r2SCAN+U gives Y₂NiCoO₆ [P2₁/c, #14] (at 600 K) a phonon frequency below which 50% of the heat is carried of 83 1/cm and a phonon frequency below which 90% of the heat is carried of 245 1/cm. HSE06+D3 predicts that KAg₂PS₄ [I4̄2m, #121] has a formation energy of -0.6 eV atom⁻¹. r2SCAN meta-GGA predicts that Ba₂Ge₅Si₃O₁₈ [P6̄, #174] has a frequency of the strongest IR mode of 837 1/cm, an IIR of the strongest band of 3348 km/mol, a total intensity of the IR-active modes of 19664 km/mol and a highest polar LO phonon frequency of 1132 1/cm. r2SCAN+U gives Sc₂VO₅ [C2, #5] a K/G of 2.34, a longitudinal elastic wave velocity (vl) of 8.32 km/s, a speed of sound (transverse waves) of 4.34 km/s, a vm of 4.86 km/s, a Debye temperature θD of 650 K and a minimum lattice thermal conductivity of 1.9 W m-1 K-1. r2SCAN meta-GGA predicts that InAl₄N₄As [I4̄, #82] has a hole effective mass mh* harmonically averaged over directions of 1.896 mₑ, a Hill-averaged shear modulus GH of 85.70 GPa, an aggregate Young's modulus Y (VRH) of 217.4 GPa, an elastic constant C11 of 241.0 GPa and an elastic constant C12 of 97.48 GPa. HSE06 hybrid DFT predicts that Ag2SnGeBr6 [R3] has a calculated bandgap of 2.6 eV. r2SCAN+rVV10 predicts that a-As₇Se₆₅Te₂₈ (remark: a learned potential made the glass) has a density ρ of 4.83 g/cm3. r2SCAN meta-GGA gives FrBaF3 [R3c] a frequency of the lowest Γ-point optical mode (negative values denote imaginary frequencies) of 28.61 1/cm. r2SCAN+rVV10 predicts that Cs₂TlBr₅ [Pnma, #62] has a calculated lowest direct bandgap of 1.43 eV and a calculated band gap in the presence of spin-orbit coupling of 1.38 eV. r2SCAN+rVV10 gives AlPO₄(0001) on trigonal GeO₂(101̄0), lattice match 2 a closest atomic contact across the interface of 1.71 Å. r2SCAN meta-GGA predicts that rock-salt barium monoxide has a density of states effective mass for electrons of 1.2 mₑ, a 300 K effective density of conduction-band states NC of 3.2e+19 per cm³, an energy distance from the lowest conduction band to the next of 4.11 eV, an effective mass of holes of 1.0 mₑ, a hole DOS mass mdh of 3.8 mₑ and a valence-band effective DOS at 300 K of 1.9e+20 per cm³. r2SCAN meta-GGA predicts that Mg₅Rh₆In [Immm, #71] has an imaginary dielectric function ε2 (interband only) at 3 eV of 9.2 and an imaginary dielectric function ε2 (interband only) at 5 eV of 7.0. HSE06 hybrid DFT gives Eu₃Zn₂Sb₃O₁₄ [R3̄m, #166] a calculated lowest direct bandgap of 3.07 eV. r2SCAN meta-GGA predicts that AgIrTeO₆ [P3̄1c, #163] has a number of electrons in occupied 4d states per Ag atom of 9.7, a centre of gravity of the occupied Ag 4d states with respect to the top of the valence band of -1.95 eV, a number of electrons in occupied 5d states per Ir atom of 6.4, a centre of gravity of the occupied Ir 5d states with respect to the top of the valence band of -4.19 eV, a number of electrons in occupied 5s states per Te atom of 0.8 and a centre of gravity of the occupied Te 5s states with respect to the top of the valence band of -10.46 eV. DFT-LDA predicts that Li₅PO [P4/mmm, #123] has a hole effective mass mh* harmonically averaged over directions of 0.365 mₑ. r2SCAN meta-GGA gives Hf₃TaAl₂C₂ [P3m1, #156] a number of electrons in occupied 2p states per C atom of 3.3 and an occupied C 2p band center relative to the Fermi level of -3.82 eV.